Computed values

Within GGA-PBE, Rb₂LiVO₄ (Cmc2₁, #36) is found to have a unit cell volume (32 atoms) of 566.1 Å³.

Within EAM (force field), Pd₈Ag₃ (C2/m, #12) is found to have a volume of the conventional unit cell of 334.6 Å³, a number of atoms in the cell of 22 and a volume per atom of 15.21 Å³.

Within GGA-PBE, RbAgS (I4/mmm) is found to have a unit cell volume of 909.3 Å³ and a number of atoms in the cell of 24.

Cu₂CdSnS₂Se₂ (Pc, #7) was studied in GGA-PBEsol, where its volume of the unit cell equals 357.5 Å³ and its number of atoms in the cell equals 16.

NaYO₂ (R3̄m, #166) was studied in r²SCAN, where its unit cell volume (hexagonal axes) equals 164.9 Å³ and its number of atoms in the cell equals 12.

BaSr₃SiGe₃ (Pmm2, #25) was studied in r²SCAN+SOC, where its conventional cell volume equals 236.9 Å³ and its number of atoms in the cell equals 8.

Within r²SCAN, PrB2O4Cl (P-1) is found to have a volume of the unit cell (Z = 2) of 211.8 Å³.

CdGa₂ZrO₆ (C2/c, #15) was studied in r²SCAN, where its unit cell volume equals 507.6 Å³, its number of atoms in the cell equals 40 and its volume per atom equals 12.69 Å³.

Tl₃AsSe₄ (Pnma, #62) was studied in r²SCAN+rVV10, where its volume of the conventional unit cell (32 atoms) equals 949.4 Å³.

Within GGA-PBEsol, Hf₂Sn (I4/mmm, #139) is found to have a cell volume V of 126.9 Å³ and a number of formula units Z of 2.

SnGeTi₂O₈ (P3, #143) was studied in GGA-PBEsol, where its unit cell volume equals 275.0 Å³, its number of atoms in the cell equals 12 and its volume per atom equals 22.92 Å³.

Within r²SCAN, CdPb (I41md) is found to have a cell volume of 226.3 Å³, a number of atoms in the cell of 8 and a volume per atom of 28.29 Å³.